| formula | symmetry | theory | ρ × λ (worst axis) [×10⁻¹⁶ Ω m²] |
|---|---|---|---|
| GaPt₃Ba₃ | C2/m | r2SCAN | 59.8 |
| Mg₆Y₂La | P6/mmm | r2SCAN | 23.5 |
| Zn₂RhMg | P4/mmm | r2SCAN | 9.69 |
| In₄AgSbSe₈ | R3m | r2SCAN+rVV10 | 308 |